Computed values

With r2SCAN+rVV10 shifted to the HSE06 gap, we obtain for beta-BiKP2Se6 a calculated E_onset − E_g of 0.15 eV, an E_onset (direct absorption, α = 10/μm) of 2.81 eV, a direct contribution to the absorption coefficient at 589 nm of 0.00 per μm and an ideal solar cell efficiency η (thickness L = 0.5 μm, direct absorption) of 8.8 %. With r2SCAN+rVV10 shifted to the HSE06 gap, we obtain for Hg3USe2F6 [C2/m] a calculated E_onset − E_g of 0.25 eV, an E_onset (direct absorption, α = 10/μm) of 1.05 eV, a direct contribution to the absorption coefficient at 589 nm of 0.96 per μm and an ideal solar cell efficiency η (thickness L = 0.5 μm, direct absorption) of 17.4 %. Calculations on monoclinic C12H20MnN6O8S2 [C2/m, No. 12] with r2SCAN+rVV10 shifted to the HSE06 gap yield a calculated E_onset − E_g of 0.29 eV, an E_onset (direct absorption, α = 10/μm) of 4.28 eV, a direct contribution to the absorption coefficient at 589 nm of 0.00 per μm and an ideal solar cell efficiency η (thickness L = 0.5 μm, direct absorption) of 4.2 %. Calculations on rhombohedral Ni2KCsCl8 [R-3, No. 148] with r2SCAN+U+rVV10 shifted to the HSE06 gap yield a calculated E_onset − E_g of 0.05 eV, an E_onset (direct absorption, α = 10/μm) of 2.85 eV, a direct contribution to the absorption coefficient at 589 nm of 0.00 per μm and an ideal solar cell efficiency η (thickness L = 0.5 μm, direct absorption) of 7.8 %. With r2SCAN shifted to the HSE06 gap, we obtain for monoclinic NbP3O9 [Cc, No. 9] a calculated E_onset − E_g of 0.08 eV, an E_onset (direct absorption, α = 10/μm) of 2.22 eV, a direct contribution to the absorption coefficient at 589 nm of 0.56 per μm and an ideal solar cell efficiency η (thickness L = 0.5 μm, direct absorption) of 9.1 %. Calculations on orthorhombic HgAg2SiO4 [Fmm2, No. 42] with r2SCAN shifted to the HSE06 gap yield a calculated E_onset − E_g of 0.37 eV, an E_onset (direct absorption, α = 10/μm) of 3.73 eV, a direct contribution to the absorption coefficient at 589 nm of 3.5 per μm and an ideal solar cell efficiency η (thickness L = 0.5 μm, direct absorption) of 21.2 %. Calculations on orthorhombic Zn3Cs2GeP4 [C222, No. 21] with r2SCAN+rVV10 shifted to the HSE06 gap yield a calculated E_onset − E_g of 0.97 eV, an E_onset (direct absorption, α = 10/μm) of 2.98 eV, a direct contribution to the absorption coefficient at 589 nm of 3.1 per μm and an ideal solar cell efficiency η (thickness L = 0.5 μm, direct absorption) of 13.6 %. Calculations on rhombohedral RuCdBa3O6 [R-3c, No. 167] with r2SCAN shifted to the HSE06 gap yield a calculated E_onset − E_g of 0.13 eV, an E_onset (direct absorption, α = 10/μm) of 2.08 eV and an ideal solar cell efficiency η (thickness L = 0.5 μm, direct absorption) of 15.3 %.